Computed values

When holes in PbO2 [Pnma, #62] is calculated with r2SCAN with spin–orbit coupling (remark: The undoped crystal's own electrons and holes change the coefficient by 10 μV/K or more up to 10²¹ per cm³ at 300 K, up to 10²¹ at 600 K and up to 10²¹ at 900 K, and the second set's often at heavier doping and lower temperature too. Those values, of which some even have their sign reversed, hang on the overlap, and on giving electrons and holes the same relaxation time. r2SCAN can close a real gap), the highest power factor over relaxation time (300 K) is 13 ×10¹⁰ W/(m K² s), the highest power factor over relaxation time (600 K) is 17 ×10¹⁰ W/(m K² s) and the highest power factor over relaxation time (900 K) is 8.2 ×10¹⁰ W/(m K² s).
We ran r²SCAN on InAl2P3 [Imm2, #44] and found that its energy given off on taking up O2 is 9.06 eV per molecule and its mass that the first step takes up as O2 is 18.3 %.
We ran HSE on CdSc2S4 thiospinel and found that its calculated band gap is 1.97 eV. When it is measured, the band gap is 2.3 eV (spinel).
We ran r²SCAN on Nb2PtSn [P4/mmm, #123] and found that its plasma frequency is 4.95 eV, its rms Fermi velocity is 5.00 ×10⁵ m/s, its resistivity times mean free path is 10.9 ×10⁻¹⁶ Ω m², its lowest plasma frequency is 3.51 eV, its highest plasma frequency is 5.54 eV and its resistivity times mean free path along best axis is 8.83 ×10⁻¹⁶ Ω m².
We ran r2SCAN+rVV10 on I41/a CaZnF4(101) on C2/c BiVO4(11-1), fit 2 and found that its work of separation is 1.44 J/m², its shortest distance across is 2.29 Å and its interface dipole is -0.522 eV.
We ran MS-PBEl on Sc2O [Fddd] and found that its volume is 16.0 Å³ per atom.
We ran GGA-PBEsol on antifluorite Mg2Si (+2% (001) biaxial strain) and found that its lowest optical phonon at the zone centre (negative if imaginary) is 238.9 cm⁻¹.
We ran r2SCAN+U on a neutral Ti vacancy in Ba2LaTi3O9 [Cmmm] (site 4j at 0 0.17 0.5, Ti-rich) and found that its unrelaxed formation energy is 8.23 eV.
We ran PET-OMat-S (machine-learned potential) on RuBi2 [Pnnm] and found that its bulk modulus is 91 GPa.
When Ba2NpCl8 [C2/m, #12] is calculated with r2SCAN+rVV10, the site moments (Np) is 2.90 μB.
We ran r2SCAN+rVV10 on Cs2HgO2 (001) on top of AlGaN2 (010) [wurtzite (10-10)] and found that its work of separation is 0.284 J/m², its shortest distance across is 3.43 Å and its interface dipole is -0.706 eV.
We ran r²SCAN on Na3LiZnTeO6 [C2] and found that its field gradient Vzz (Li) is 0.06 ×10²¹ V/m², its field gradient's asymmetry (Li) is 0.01, its quadrupole coupling size (Li) is 0.058 MHz, its highest NQR line (Li) is 0.029 MHz, its field gradient Vzz (Zn) is 2.78 ×10²¹ V/m² and its field gradient's asymmetry (Zn) is 0.11.